Calculated properties

GW (G₀W₀@r2SCAN) predicts that LiBC2O4F2 (Cmcm) has a theoretical minimum direct band gap of 8.57 eV, a renormalisation factor Z at the valence-band maximum of 0.82 and a quasiparticle renormalization factor Z at the CBM of 0.84.
r2SCAN+U gives ZnNiF4 (Cmmm) a hole effective mass along the b axis of 1.7 m0, a hole effective mass along the c axis of 2.2 m0 and a hole effective mass along [100] of 2.6 m0.
r2SCAN+rVV10 predicts that PoO2(111) [Fm-3m] covered by Sc5Si3(0001) [P63/mcm] has a shortest film–substrate distance of 1.90 Å.
r2SCAN gives trigonal Na2TcF6 (No. 164) (remark: has imaginary modes) a frequency of the most unstable phonon mode of -121 cm-1, a maximum phonon frequency of 662 cm-1 and a highest LO phonon frequency at Γ of 662 cm-1.
r2SCAN predicts that Mo2FeNi6 (C2/m) has a ρ × λ (worst axis) of 21.7 ×10⁻¹⁶ Ω m².
r2SCAN gives tetragonal NbNi7As2 (No. 139) a CIELAB lightness L* of 82, a redness (a*) of 0.00, a colour coordinate b* of 4 and a C*ab of 4.
PBEsol+D3(BJ) gives the (010) surface of orthorhombic BaSrCdAs2 (No. 36) (8.7 Å thin film) an E_vac − E_VBM of 2.26 eV.
r2SCAN gives trigonal MgTiPd2Al2 (No. 164) a g(EF) of 0.58 per eV per atom.